Crystal, Symmetry, Case, Functional, Result
CaTa2O(P4O13)(P2O7), "C2/m, monoclinic", "point defect O_{i}, growth conditions giving the lowest defect formation energy", r2SCAN with HSE06 band edges, formation energy with Fermi level at valence band top (charge +2) 0.47 eV; formation energy with Fermi level at valence band top (charge +1) 0.24 eV; formation energy with Fermi level at valence band top (charge 0) 2.02 eV; formation energy with Fermi level at valence band top (charge -2) 7.75 eV
cristobalite-type GeO2, "P41212, tetragonal", "point defect Cr_{Ge}, growth conditions giving the lowest defect formation energy", r2SCAN with HSE06 band edges, formation energy with Fermi level at valence band top (charge +2) -2.32 eV; formation energy with Fermi level at valence band top (charge -1) 6.02 eV
B4C, "Cm, monoclinic", "point defect P_{C}, 2a site, fractional coordinates 0.2, 0, 0.99, growth limit where the defect forms most readily", r2SCAN with HSE06 band edges, formation energy with Fermi level at valence band top (charge +1) 0.63 eV; formation energy with Fermi level at valence band top (charge 0) 3.88 eV; formation energy with Fermi level at valence band top (charge -1) 6.79 eV; formation energy with Fermi level at valence band top (charge -2) 11.04 eV; formation energy with Fermi level at valence band top (charge -3) 14.88 eV
SiSe2, "I-42d, tetragonal", "point defect V_{Se}, growth conditions giving the lowest defect formation energy", r2SCAN+rVV10 with HSE06 band edges, formation energy with Fermi level at valence band top (charge +2) 0.37 eV; formation energy with Fermi level at valence band top (charge +1) 1.65 eV; formation energy with Fermi level at valence band top (charge 0) 1.49 eV; formation energy with Fermi level at valence band top (charge -1) 3.84 eV; formation energy with Fermi level at valence band top (charge -2) 6.49 eV